Zn$_{2}$PdSrGe (#44) by DFT (r2SCAN) => Fermi-level DOS projected onto Sr 4d orbitals (per eV per Sr atom) 0.53, Fermi-level DOS projected onto Pd 4d orbitals (per eV per Pd atom) 0.28, Fermi-level DOS projected onto Zn 3d orbitals (per eV per Zn atom) 0.011, Fermi-level DOS projected onto Ge 4s orbitals (per eV per Ge atom) 0.042, Fermi-level DOS projected onto Ge 4p orbitals (per eV per Ge atom) 0.60
Co$_{2}$HfSc$_{2}$ (#15) by DFT (r2SCAN) => elastic constant C$_{11}$ 171 GPa, elastic constant C$_{12}$ 78.4 GPa, elastic constant C$_{13}$ 92.9 GPa, elastic constant C$_{22}$ 127 GPa, elastic constant C$_{23}$ 82.9 GPa, elastic constant C$_{33}$ 159 GPa
Mn$_{2}$BiCaO$_{6}$ (#31) by r2SCAN+U => bismuth 6s occupation number per atom 1.8, occupied Bi 6s band centre relative to E$_{F}$ -9.13 eV, bismuth 6p occupation number per atom 1.2, occupied Bi 6p band centre relative to E$_{F}$ -4.81 eV, manganese 3d occupation number per atom 4.9, occupied Mn 3d band centre relative to E$_{F}$ -4.57 eV
Pt$_{3}$GeBi$_{5}$(10-10) slab (#157), d$_{slab}$ = 11.4 Å by hybrid DFT (HSE06) (remark: doubtful: it includes the strain energy of another functional's geometry) => surface energy σ 0.63 J/m^2
Hg$_{2}$Ge$_{2}$AsP$_{3}$ (#5), O$_{P}$ center, 4c position, (x, y, z) = (0.25, 0.24, 0.28) by r2SCAN with HSE06 band edges => (1+/0) donor level above the valence band 0.49 eV, donor ionization energy (1+/0) 0.00 eV
ZnAu$_{2}$Hf(111) slab (#225) by DFT (r2SCAN) => work function Φ 4.77 eV
LaCaN$_{4}$ (#141) by DFT (r2SCAN) => density 4.74 g/cm^3, energy relative to competing phases 57 meV per atom, E$_{coh}$ per atom 4.98 eV/atom, DOS(E$_{F}$) 0.49 per eV per atom
Ni$_{2}$B (#140), +1% uniaxial strain parallel to [001] by TPSS => calculated band-gap energy 0.00 eV; vs expt.: unstrained Ni2B (I4/mcm): band gap = 0 eV (metallic, no gap)
As$_{2}$SnTeSe$_{4}$ (#1) by OFR2 (remark: doubtful) => electron effective mass m* 0.62 m_e
Mo3MnC2 (Pc), double counting: fixed, bands: r2scan, kelvin: 600 by r2SCAN+DMFT at 600 K with a fixed double counting => magnetic-ion contribution to the states at the poorer edge of the DMFT gap (0 if there is no gap or a wide band sets it) 0.00 %
LaIr3Pt2 (P6/mmm), Au substituting for Pt, 1 in 12 by hybrid DFT (HSE06) => DOS within ~0.4 eV of E$_{F}$ 0.549 states/eV per atom
IrZnF$_{6}$ (#163) by DFT (r2SCAN) => V/N 12.3 Å3/atom
Ba$_{2}$SiTe$_{4}$ (#11) by r2SCAN+rVV10 => distance to the convex hull 3 meV per atom, E$_{coh}$ per atom 4.04 eV/atom, density 5.20 g/cm^3, formation energy E$_{f}$ calculated with spin–orbit coupling (SOC) -1.273 eV/atom; vs expt.: density = 5.22 g/cm³ (monoclinic)
AlN (Fm-3m), B substituting for Al, 1 in 16 by hybrid DFT (HSE06) (remark: doubtful: it includes the strain energy of another functional's geometry) => energy of substitution 3.48 eV
BaMn2F6 (P-31m) by r2SCAN+U (remark: has imaginary modes) => min. phonon freq. (imag. as negative) -25 cm⁻¹, largest phonon frequency in the Brillouin zone 445 cm⁻¹, frequency of the uppermost LO branch as q → 0 445 cm⁻¹
rocksalt MgO by revPBE => ε(0) 11.8; vs expt.: static permittivity = 9.65 (periclase, at 1 MHz)
ZnGaSnSb3 (R3m) by r2SCAN+rVV10 => density 6.04 g/cm^3, energy relative to competing phases 134 meV per atom, E$_{coh}$ per atom 2.75 eV/atom, DOS(E$_{F}$) 0.44 per eV per atom
CoAs2 (Pnnm) by r2SCAN with spin–orbit coupling (remark: The undoped crystal's own electrons and holes change the coefficient by 10 μV/K or more up to 10²¹ per cm³ at 300 K, up to 10²¹ at 600 K and up to 10²¹ at 900 K, and the second set's often at heavier doping and lower temperature too. Those values, of which some even have their sign reversed, hang on the overlap, and on giving electrons and holes the same relaxation time. r2SCAN can close a real gap. HSE06 gives these bands no gap) => undoped thermopower at 300 K with ∇T along c -9 μV/K, undoped thermopower at 600 K with ∇T along c -18 μV/K, undoped thermopower at 900 K with ∇T along c -27 μV/K
Ba2GaGe3 (Fmmm) by DFT (r2SCAN) => V/N 27.9 Å3/atom
ZrLaNO$_{2}$ (#24) by MACE-MPA-0+D3(BJ) (machine-learned potential) => V/N 14.2 Å3/atom
AuPdTi (#107), (110) biaxial strain, ε$_{∥}$ = -1.5%, ε$_{⊥}$ = 0 by DFT (r2SCAN) => DOS within ~0.2 eV of E$_{F}$ 0.448 states/eV per atom, mean Fermi speed 4.147 10⁵ m/s, strain energy per atom 10.31 meV per atom, average in-plane normal stress (+ tensile, − compressive) -7.247 GPa
RhSm$_{2}$Ca$_{5}$ (#166), wavelength: 633, thickness: 10 by DFT (PBEsol) => lowest plasma energy E$_{p}$ over electric-field directions 2.75 eV, intermediate-to-maximum principal plasma frequency ratio 0.92, spectral reflectance at 633 nm 58 %, LSPR quality factor −ε′/ε″ (λ = 633 nm) 0.67, CIELAB L* 78, CIELAB a* 2
Zn$_{5}$MgO$_{6}$ (#3), neutral Va$_{Zn}$ center (site 3 of 3), supercell of 24 atoms by PBEsol+D3(BJ) => cell spin magnetic moment 1.987 Bohr magnetons, largest on-site spin moment 0.392 Bohr magnetons
Th$_{2}$La$_{2}$O$_{7}$ (#115) by DFT (r2SCAN) => shortest La–O distance 2.32 angstrom, shortest Th–O distance 2.38 angstrom
Zr5Pt (Cm) by DFT (r2SCAN) => DOS(E$_{F}$) (with SOC) 1.18 per eV per atom, cohesive energy with SOC 5.85 eV/atom
TiZrPb$_{2}$O$_{6}$ (#25), (001) in-plane biaxial strain of -1.5% by DFT (PBEsol) (remark: without LO-TO splitting) => top zone-centre optical mode 734 cm⁻¹
HgCsAsSe$_{3}$ (#14) by hybrid DFT (HSE06) => calculated band-gap energy 2.29 eV
La$_{3}$SeO$_{3}$ (#148) by DFT (PBEsol) => Hill-averaged shear modulus G$_{H}$ 43.06 GPa, Hill Young's modulus E$_{H}$ 110.5 GPa, C$_{11}$ 145.8 GPa, C$_{12}$ 69.11 GPa
CoDySi$_{2}$ (#63) by DFT (r2SCAN) => plasma energy ħω_p 4.68 eV, RMS Fermi velocity 5.59 ×10⁵ m/s, product of resistivity and mean free path 12.9 ×10⁻¹⁶ Ω m², ω$_{p}$,min 2.72 eV, highest plasma frequency ω$_{p}$ in any direction 5.79 eV, electrical resistivity times electron mean free path (ρ·λ) for transport along the best axis 8.65 ×10⁻¹⁶ Ω m²
MoTeSe (#164) by r2SCAN+rVV10 => magnetization M 0.00 Bohr magnetons per atom
AlN(000-1)–VIr interface by r2SCAN with HSE06 band edges (remark: this method failed its lab check) => n-SBH 1.96 eV, p-SBH 3.64 eV
Au$_{2}$NiCo$_{3}$Mn$_{2}$N (#42), (001) in-plane biaxial strain of -0.75% by r2SCAN+rVV10 => calculated band-gap energy 0.00 eV